* monoclinic Ag2HgSe2 in P21/c, No. 14: r2SCAN+rVV10 unit cell volume 224.7 Å³, number of atoms in the cell 10
* MgGa3GeN5 in Cmc21: r²SCAN unit cell volume (40 atoms) 460.8 Å³, volume per atom 11.52 Å³
* monoclinic Ge3Si13 in Pm, No. 6: PBE unit cell volume 337.3 Å³, number of formula units Z 1
* orthorhombic Ti3In in Pmmn, No. 59: MACE-MPA-0 (machine-learned potential) unit cell volume (8 atoms) 145.5 Å³
* cubic HfSi in Fm-3m, No. 225: LDA unit cell volume 144.7 Å³, number of formula units Z 4
* orthorhombic NiCuSn2 in Pmma, No. 51: SevenNet-l3i5 (machine-learned potential) unit cell volume (Z = 2) 145.3 Å³
* Mg2Zn2S3Te in R3m: PBEsol unit cell volume (hexagonal axes, 24 atoms) 552.8 Å³, volume per atom 23.04 Å³
* monoclinic Y3ScTe8 in C2, No. 5: PET-MAD-S 1.6 (machine-learned potential) unit cell volume 725.4 Å³, number of atoms in the cell 24
* rhombohedral Nd6SbO12 in R-3, No. 148: r²SCAN unit cell volume (hexagonal axes) 871.0 Å³, number of atoms in the cell 57
* tetragonal Ag2Al in I4/mmm, No. 139: SOGGA11 unit cell volume (6 atoms) 104.0 Å³
* W3V in Cmmm: PBEsol unit cell volume (Z = 2) 120.3 Å³
* tetragonal WGa3 in I4/mmm, No. 139: PW91 unit cell volume (8 atoms) 124.9 Å³
* orthorhombic Al5Zn in Pmma, No. 51: PET-OMat-S (machine-learned potential) unit cell volume 197.2 Å³, number of atoms in the cell 12
* triclinic Li3V2FeO6 in P-1, No. 2: PBE+U unit cell volume 112.9 Å³, number of formula units Z 1
* hexagonal U3O8: LDA+U unit cell volume (Z = 1) 162.3 Å³
* tetragonal CsPbICl2 in P4/mmm, No. 123: PBEsol unit cell volume 200.9 Å³, number of formula units Z 1, volume per atom 40.18 Å³